First-principles data

Compound, Symmetry, Functional, Remark, Result
trigonal Ag2 Br6 Th1, #162, HSE06+D3(BJ), -, unit cell volume 264.7 Å³; number of formula units Z 1
rhombohedral Cu3 Te3 Y1, #148, SevenNet-0 (machine-learned potential), -, unit cell volume (hexagonal axes) 1008 Å³; number of atoms in the cell 42; volume per atom 24.00 Å³
orthorhombic Ag2 Ba1 Cl6, #71, r²SCAN+rVV10, -, unit cell volume 468.4 Å³; number of atoms in the cell 18
trigonal Al2 As3 B4 Sb3, #156, CAM-B3LYP+SOC, -, unit cell volume (12 atoms) 226.0 Å³; volume per atom 18.83 Å³
Rb3Ta(O2)4, I-42m, r2SCAN meta-GGA, -, unit cell volume 401.8 Å³; number of atoms in the cell 24; volume per atom 16.74 Å³
orthorhombic Cu3 S6 Tl1, #65, MS-B86bl, doubtful: it relaxed to a cell whose proportions differ from the given one's by over 8%, unit cell volume (20 atoms) 387.5 Å³
tetragonal Am1 Sb1 Sc1, #129, r²SCAN+rVV10, -, unit cell volume (Z = 2) 164.3 Å³
hexagonal Ga1 Hf1 Pt2, #194, SCAN+rVV10, -, unit cell volume (8 atoms) 130.8 Å³; volume per atom 16.35 Å³
KMnNi3As3, Cmcm, r²SCAN+rVV10, -, unit cell volume 530.2 Å³; number of formula units Z 4
rhombohedral Bi1 Sb2 Te4, #166, vdW-DF-cx, -, "unit cell volume (hexagonal axes, Z = 3) 661.7 Å³"
GeTe, F-43m, DFT-LDA, -, unit cell volume (Z = 4) 279.7 Å³
NiAl, Imma, r2SCAN meta-GGA, doubtful: it relaxed to a cell whose proportions differ from the given one's by over 8%, unit cell volume (Z = 4) 95.00 Å³; volume per atom 11.88 Å³
tetragonal Al3 Cu1 Ir1 Ni1, #99, PET-OMat-S (machine-learned potential), -, unit cell volume 78.10 Å³; number of formula units Z 1
tetragonal Cd6 S7 Zn1, #119, Stillinger-Weber (force field), -, unit cell volume (28 atoms) 672.7 Å³
cubic Ru2 Sn1 Zr1, #225, r2SCAN meta-GGA, -, unit cell volume 266.4 Å³; number of formula units Z 4
monoclinic Mg1 Mn1 Se6 Ta2, #11, r²SCAN+rVV10, -, unit cell volume (Z = 4) 855.6 Å³; volume per atom 21.39 Å³
tetragonal Au1 Ga1 Te2, #122, optB88-vdW, -, unit cell volume 507.6 Å³; number of formula units Z 4; volume per atom 31.72 Å³
rhombohedral Ca1 Ni2 S12 Sr7, #155, PET-OMat-S (machine-learned potential), -, unit cell volume (hexagonal axes) 1552 Å³; number of formula units Z 3
Ba3Ca, Cmmm, DFT (PBEsol), -, unit cell volume 426.3 Å³; number of formula units Z 2
InAl2N3, Imm2, TM, -, unit cell volume 142.7 Å³; number of atoms in the cell 12; volume per atom 11.89 Å³
monoclinic Br3 Cl1 Hg1 Na2, #8, r²SCAN+SOC, -, unit cell volume (Z = 2) 418.5 Å³
trigonal C8 Pb1 Si7, #156, r2SCAN meta-GGA, -, unit cell volume 179.2 Å³; number of atoms in the cell 16
monoclinic Al2 Re3 Si4, #12, DFT (PBEsol), -, unit cell volume 238.5 Å³; number of atoms in the cell 18; volume per atom 13.25 Å³
trigonal B5 In1 N5 P1, #156, DFT-LDA, -, unit cell volume (12 atoms) 123.3 Å³
cubic Ir1 Ru1 Sc2, #225, HSE06 hybrid DFT, -, unit cell volume 260.9 Å³; number of formula units Z 4
monoclinic Ir1 Na1 O4 Rb1, #15, r²SCAN+rVV10, -, unit cell volume 427.6 Å³; number of formula units Z 4; volume per atom 15.27 Å³
trigonal Al1 In2 N1 Sb2, #156, HSEsol, -, unit cell volume 150.3 Å³; number of atoms in the cell 6
monoclinic B3 C1 Mn4, #6, DFT (PBE), -, unit cell volume 65.44 Å³; number of atoms in the cell 8
orthorhombic Al3 Ni2 Pt1, #65, SevenNet-0 (machine-learned potential), -, unit cell volume 156.6 Å³; number of atoms in the cell 12
tetragonal aluminium arsenide, #136, SCAN+rVV10, -, unit cell volume (8 atoms) 190.3 Å³
monoclinic Hg3 Se4 Te2 Zn3, #8, HSE06 hybrid DFT, -, unit cell volume (24 atoms) 676.6 Å³
rhombohedral Mo6 Ti7, #166, r2SCAN meta-GGA, -, unit cell volume (hexagonal axes) 651.8 Å³; number of atoms in the cell 39; volume per atom 16.71 Å³